Calculated properties

According to a dielectric-dependent hybrid with spin–orbit coupling, the KNbO$_{3}$/Sr$_{0.5}$Pb$_{0.5}$Hf$_{0.5}$Sn$_{0.5}$O$_{3}$ interface, strained to KNbO$_{3}$ (001) (remark: this method failed a lab check: barrier for electrons) has a conduction band lineup (Sr$_{0.5}$Pb$_{0.5}$Hf$_{0.5}$Sn$_{0.5}$O$_{3}$ measured from KNbO$_{3}$) of 1.808 eV.
At the a dielectric-dependent hybrid with spin–orbit coupling level, La0.5Bi0.5GaO3/KTaO3 on La0.5Bi0.5GaO3(001) (remark: this method failed a lab check: barrier for electrons) shows a conduction band lineup (KTaO$_{3}$ measured from La$_{0.5}$Bi$_{0.5}$GaO$_{3}$) of -1.044 eV.
According to HSE06 with spin–orbit coupling, the GaSb/In$_{0.0625}$Al$_{0.25}$Ga$_{0.6875}$Sb interface, strained to GaSb (001) has a conduction band lineup (In$_{0.0625}$Al$_{0.25}$Ga$_{0.6875}$Sb measured from GaSb) of 0.168 eV, a valence band lineup (GaSb measured from In$_{0.0625}$Al$_{0.25}$Ga$_{0.6875}$Sb) of 0.087 eV, a calculated E$_{g}$(GaSb) of 0.589 eV and a calculated E$_{g}$(In$_{0.0625}$Al$_{0.25}$Ga$_{0.6875}$Sb) of 0.844 eV.
At the a dielectric-dependent hybrid with spin–orbit coupling level, the LaScO$_{3}$/BaZr$_{0.75}$Ti$_{0.25}$O$_{3}$ interface, strained to BaZr$_{0.75}$Ti$_{0.25}$O$_{3}$ (001) (remark: this method failed a lab check: barrier for electrons) shows a conduction band lineup (BaZr$_{0.75}$Ti$_{0.25}$O$_{3}$ measured from LaScO$_{3}$) of -1.830 eV.
According to HSE06 with spin–orbit coupling, the In$_{0.5}$Al$_{0.5}$As$_{0.6875}$Sb$_{0.3125}$/In$_{0.8125}$Al$_{0.125}$Ga$_{0.0625}$As interface, strained to InAs (001) has a conduction band lineup (In$_{0.8125}$Al$_{0.125}$Ga$_{0.0625}$As measured from In$_{0.5}$Al$_{0.5}$As$_{0.6875}$Sb$_{0.3125}$) of -0.582 eV, a valence band lineup (In$_{0.5}$Al$_{0.5}$As$_{0.6875}$Sb$_{0.3125}$ measured from In$_{0.8125}$Al$_{0.125}$Ga$_{0.0625}$As) of 0.125 eV, a calculated E$_{g}$(In$_{0.5}$Al$_{0.5}$As$_{0.6875}$Sb$_{0.3125}$) of 0.929 eV and a calculated E$_{g}$(In$_{0.8125}$Al$_{0.125}$Ga$_{0.0625}$As) of 0.472 eV.
At the a dielectric-dependent hybrid with spin–orbit coupling level, KTaO3/Sr0.5Pb0.5ZrO3 on Ba0.5Ca0.5Zr0.5Sn0.5O3(001) (remark: this method failed a lab check: barrier for electrons) shows a conduction band lineup (Sr$_{0.5}$Pb$_{0.5}$ZrO$_{3}$ measured from KTaO$_{3}$) of 1.490 eV.
According to HSE06 with spin–orbit coupling, the MgS/HgMgS (25% Hg) interface, strained to ZnSe (001) has a conduction band lineup (Hg$_{0.25}$Mg$_{0.75}$S measured from MgS) of -1.02 eV, a valence band lineup (MgS measured from Hg$_{0.25}$Mg$_{0.75}$S) of -0.642 eV, a calculated E$_{g}$(MgS) of 4.54 eV and a calculated E$_{g}$(Hg$_{0.25}$Mg$_{0.75}$S) of 2.88 eV.